First-principles data

| Formula | Symmetry | Method | Distance to the next valence band [eV] |
|---|---|---|---|
| C<sub>7</sub>H<sub>6</sub>ClN<sub>3</sub> | P2<sub>1</sub>/c, No. 14 | r2SCAN+rVV10 | 0.00 |
| C<sub>6</sub>H<sub>5</sub>N<sub>2</sub>Cl | P-1, No. 2 | r2SCAN+rVV10 | 0.00 |
| TlAgIn<sub>2</sub>Cl<sub>8</sub> | R-3, No. 148 | r2SCAN+rVV10 | 0.00 |
| Sr<sub>2</sub>ZnO<sub>2</sub>IBr | I4mm, No. 107 | r2SCAN+rVV10 | 1.44 |